Computed values

derived from HSE06, and from the study of self-trapping (r2SCAN, with the carrier's self-interaction removed), with any spin-orbit correction run on CsC6O3NH4 [#14] finished: computed conduction band minimum relative to the small hole polaron level, with any spin-orbit correction to Eg = 2.11 eV
derived from HSE06, and from the study of self-trapping (r2SCAN, with the carrier's self-interaction removed), with any spin-orbit correction run on Rb2MgSnO4 [#82] finished: computed conduction band minimum relative to the small hole polaron level, with any spin-orbit correction to Eg = 2.41 eV
derived from HSE06, and from the study of self-trapping (r2SCAN+rVV10, with the carrier's self-interaction removed), with any spin-orbit correction run on Sm3Hf(HO2)(SeO4)4(OH)4·3H2O [P1] (remark: 4f levels left out) finished: computed conduction band minimum relative to the small hole polaron level, with any spin-orbit correction to Eg = 0.83 eV